DFT results

Sc3VO7 (C2221, orthorhombic) | r2SCAN with spin–orbit coupling | undoped conductivity over relaxation time (a, 900 K) 8.3e-05 ×10¹⁸ per Ω m s | undoped conductivity over relaxation time (b, 900 K) 8.3e-05 ×10¹⁸ per Ω m s | undoped conductivity over relaxation time (c, 900 K) 0.00014 ×10¹⁸ per Ω m s
double perovskite Cs2LiLuCl6 | r2SCAN+rVV10 | mean phonon frequency (Cs) 58 cm-1 | mean phonon frequency (Li) 213 cm-1 | mean phonon frequency (Lu) 109 cm-1 | mean phonon frequency (Cl) 151 cm-1
TlTaO4 (P2/c, monoclinic) | r2SCANh | electronic permittivity 5.04 | lowest optical vibration at Γ 85 cm⁻¹ | highest vibration at Γ, with the longitudinal shift 804 cm⁻¹
TiIrF5 (C2/c, monoclinic) | r2SCAN+U | density 5.74 g/cm³ | energy above competing phases 427 meV/atom
W2Mo2CrC5 (Pm), Amm2 order with 0% unlike pairs | mBEEF (remark: doubtful: it includes the strain energy of another functional's geometry) | energy relative to the Amm2 order with 25% unlike pairs 1.496 meV/atom
Cd2Ge2As3P (C2, monoclinic) | r2SCAN with spin–orbit coupling (remark: The undoped crystal's own electrons and holes change the coefficient by 10 μV/K or more up to 10¹⁸ per cm³ at 600 K and up to 10¹⁹ at 900 K, and the second set's often at heavier doping and lower temperature too. Those values hang on the gap, and on giving electrons and holes the same relaxation time. r2SCAN usually makes a gap too narrow. HSE06 gives these bands a gap of 0.83 eV) | undoped conductivity over relaxation time (best conducting, 300 K) 0.00025 ×10¹⁸ per Ω m s | undoped conductivity over relaxation time (best conducting, 600 K) 0.043 ×10¹⁸ per Ω m s | undoped conductivity over relaxation time (best conducting, 900 K) 0.32 ×10¹⁸ per Ω m s | undoped conductivity over relaxation time (second, 300 K) 0.00016 ×10¹⁸ per Ω m s | undoped conductivity over relaxation time (second, 600 K) 0.032 ×10¹⁸ per Ω m s | undoped conductivity over relaxation time (second, 900 K) 0.25 ×10¹⁸ per Ω m s
K2PuI4Cl2 (C2/m) | r2SCAN+U | mean Bader basin volume (K) 25.6 Å³ | mean Bader basin volume (Pu) 19.8 Å³ | mean Bader basin volume (I) 54.0 Å³ | mean Bader basin volume (Cl) 36.6 Å³
C10H8CdN6S2 (Cmce, orthorhombic) | r2SCAN+rVV10 | field gradient Vzz (Cd) -6.52 ×10²¹ V/m² | field gradient's asymmetry (Cd) 0.23 | field gradient Vzz (S) 19.9 ×10²¹ V/m² | field gradient's asymmetry (S) 0.01 | quadrupole coupling size (S) 33.5 MHz | highest NQR line (S) 16.7 MHz